{"formula": "rhombohedral Hf₃CaS₆", "sg": "R-3, No. 148", "case": "start: r²SCAN", "xc": "G₀W₀@r2SCAN", "G0W0 electron lifetime at 2 eV [fs]": 1.8, "G0W0 electron inelastic mean free path at 2 eV [nm]": 0.9, "G0W0 electron inelastic mean free path at 5 eV [nm]": 0.5}
{"formula": "rhombohedral Sn₄P₃", "sg": "R-3m, No. 166", "case": "start: r²SCAN", "xc": "G₀W₀@r2SCAN", "G0W0 electron lifetime at 2 eV [fs]": 13.9, "G0W0 electron inelastic mean free path at 2 eV [nm]": 15.5, "G0W0 hole lifetime at 2 eV [fs]": 12.3, "G0W0 hole inelastic mean free path at 2 eV [nm]": 9.2, "G0W0 electron inelastic mean free path at 5 eV [nm]": 2.7}